First-principles data

- TlRe2O2F6 (space group C2/m, monoclinic): DFT (r2SCAN) convex hull distance ΔE_hull 26 meV per atom, E_coh 4.67 eV per atom, electronic density of states at the Fermi level N(E_F) 0.22 per eV per atom, band-structure Sommerfeld coefficient γ_band 5.7 mJ/(mol K²), ρ 7.51 g/cm³, formation energy with SOC -2.087 eV per atom
- MgNiP (space group P4/nmm, tetragonal): DFT (r2SCAN) convex hull distance ΔE_hull 35 meV per atom, E_coh 3.89 eV per atom, electronic density of states at the Fermi level N(E_F) 0.49 per eV per atom, band-structure Sommerfeld coefficient γ_band 3.48 mJ/(mol K²), ρ 4.51 g/cm³
- V3AuN (space group Pm-3m, cubic): PBEsol+DMFT electronic specific heat coefficient 24.890 mJ/(mol K²)
- VMnGa (space group P63/mmc, hexagonal): DFT (r2SCAN) convex hull distance ΔE_hull 18 meV per atom, E_coh 3.87 eV per atom, electronic density of states at the Fermi level N(E_F) 0.57 per eV per atom, band-structure Sommerfeld coefficient γ_band 4.02 mJ/(mol K²), ρ 6.83 g/cm³
- TeO3 (space group R-3c): PET-OMAD-S (machine-learned potential) entropy S at T = 298.15 K 71.84 J/(mol K) [experiment: standard entropy 63.48 J/(mol K) (298 K)]
- Mg5NiPd2In2 (space group P4/mbm, tetragonal): DFT (r2SCAN) convex hull distance ΔE_hull 105 meV per atom, E_coh 2.92 eV per atom, electronic density of states at the Fermi level N(E_F) 0.32 per eV per atom, band-structure Sommerfeld coefficient γ_band 7.5 mJ/(mol K²), ρ 5.53 g/cm³
- KNaLaNbO5 (space group P4/nmm, tetragonal): DFT (r2SCAN) vibrational contribution to the entropy at 50 K 18.9 J/(mol K), vibrational contribution to the entropy at 100 K 63.9 J/(mol K), vibrational contribution to the entropy at 200 K 149.4 J/(mol K), vibrational contribution to the entropy at 298 K 216.9 J/(mol K), vibrational contribution to the entropy at 600 K 356.4 J/(mol K), vibrational contribution to the entropy at 1000 K 467.1 J/(mol K)
- LaMgAgAu (space group F-43m, cubic): DFT (r2SCAN) convex hull distance ΔE_hull 59 meV per atom, E_coh 3.49 eV per atom, electronic density of states at the Fermi level N(E_F) 0.89 per eV per atom, band-structure Sommerfeld coefficient γ_band 8.40 mJ/(mol K²), ρ 8.36 g/cm³, formation energy with SOC -0.512 eV per atom
- epsilon-titanium monoxide (TiO): PBEsol+DMFT electronic specific heat coefficient 0.524 mJ/(mol K²)
- ScZr2Ru (space group Immm, orthorhombic): DFT (r2SCAN) convex hull distance ΔE_hull 19 meV per atom, E_coh 5.79 eV per atom, electronic density of states at the Fermi level N(E_F) 0.62 per eV per atom, band-structure Sommerfeld coefficient γ_band 5.80 mJ/(mol K²), ρ 6.70 g/cm³
- Y2Sn5 (space group Pmmn, orthorhombic): DFT (r2SCAN) vibrational contribution to the entropy at 50 K 44.8 J/(mol K), vibrational contribution to the entropy at 100 K 124.6 J/(mol K), vibrational contribution to the entropy at 200 K 231.7 J/(mol K), vibrational contribution to the entropy at 298 K 298.9 J/(mol K), vibrational contribution to the entropy at 600 K 419.3 J/(mol K), vibrational contribution to the entropy at 1000 K 508.2 J/(mol K)
- Ta2MoCrN4 (space group P-6m2): PBEsol+DMFT electronic specific heat coefficient 13.224 mJ/(mol K²)
- V3PdC (space group C2/m): DFT (r2SCAN) convex hull distance ΔE_hull 108 meV per atom, E_coh 5.49 eV per atom, electronic density of states at the Fermi level N(E_F) 0.76 per eV per atom, band-structure Sommerfeld coefficient γ_band 8.90 mJ/(mol K²), ρ 7.31 g/cm³
- Ca2AuZn5 (space group Cmcm, orthorhombic): DFT (r2SCAN) convex hull distance ΔE_hull 28 meV per atom, E_coh 2.26 eV per atom, electronic density of states at the Fermi level N(E_F) 0.43 per eV per atom, band-structure Sommerfeld coefficient γ_band 8.08 mJ/(mol K²), ρ 6.39 g/cm³, formation energy with SOC -0.396 eV per atom
- TiIrNiZn (space group I-4m2, tetragonal): PBEsol+DMFT electronic specific heat coefficient 3.840 mJ/(mol K²)
- Cr2TeO6 (space group P42/mnm): r²SCAN+U vibrational contribution to the entropy at 50 K 2.7 J/(mol K), vibrational contribution to the entropy at 100 K 19.8 J/(mol K), vibrational contribution to the entropy at 200 K 73.8 J/(mol K), vibrational contribution to the entropy at 298 K 127.8 J/(mol K), vibrational contribution to the entropy at 600 K 255.6 J/(mol K), vibrational contribution to the entropy at 1000 K 362.7 J/(mol K)
- Ca2Mg2CuP3 (space group P63/mmc, hexagonal): DFT (r2SCAN) heat capacity at constant volume (50 K) 32.8 J/(mol K), heat capacity at constant volume (100 K) 98.4 J/(mol K), heat capacity at constant volume (200 K) 160.8 J/(mol K), heat capacity at constant volume (298 K) 180.0 J/(mol K), heat capacity at constant volume (600 K) 194.4 J/(mol K), heat capacity at constant volume (1000 K) 197.6 J/(mol K)
- Ba2ZnSn2 (space group C2/m, monoclinic): DFT (r2SCAN) convex hull distance ΔE_hull 70 meV per atom, E_coh 3.06 eV per atom, electronic density of states at the Fermi level N(E_F) 0.49 per eV per atom, band-structure Sommerfeld coefficient γ_band 5.80 mJ/(mol K²), ρ 5.51 g/cm³, formation energy with SOC -0.652 eV per atom
- NiSnF4 (space group P-1, triclinic): r²SCAN+U heat capacity at constant volume (50 K) 29.4 J/(mol K), heat capacity at constant volume (100 K) 70.2 J/(mol K), heat capacity at constant volume (200 K) 115.2 J/(mol K), heat capacity at constant volume (298 K) 131.4 J/(mol K), heat capacity at constant volume (600 K) 144.6 J/(mol K), heat capacity at constant volume (1000 K) 147.6 J/(mol K)
- Lu3Os4Si13 (space group Pm-3n, cubic): r²SCAN, harmonic edge wavenumber ratio ν_high/ν_low for the first gap in the r2SCAN lattice vibration spectrum (1 in the absence of a gap) 1.12, DFT-r2SCAN zero point energy 41.9 meV per atom, r²SCAN-calculated S_vib at 298 K 574 J/(mol K)
- ordered FeIn0.2Al0.8 (space group P4/mmm, tetragonal): PBEsol+DMFT electronic specific heat coefficient 18.970 mJ/(mol K²)
- Nb3Zn2N (space group P4132, cubic): DFT (r2SCAN) convex hull distance ΔE_hull 0.0 meV per atom, E_coh 5.18 eV per atom, electronic density of states at the Fermi level N(E_F) 0.20 per eV per atom, band-structure Sommerfeld coefficient γ_band 2.82 mJ/(mol K²), ρ 8.28 g/cm³
- TbZn12 (space group I4/mmm, tetragonal): DFT (r2SCAN) convex hull distance ΔE_hull 0.0 meV per atom, electronic density of states at the Fermi level N(E_F) 0.18 per eV per atom, band-structure Sommerfeld coefficient γ_band 5.5 mJ/(mol K²), ρ 7.99 g/cm³
- chalcopyrite lithium gallium telluride (LiGaTe2) (space group I-42d, tetragonal): a learned potential, harmonic, at constant volume, without any electrons' part, on a structure that the potential relaxed and DFT didn't harmonic heat capacity at 298 K by a learned potential 92.4 J/(mol K)